FeSiP3O11 [R-3c] was studied in r²SCAN+U, where its magnetization M equals 0.0 μ_B/atom.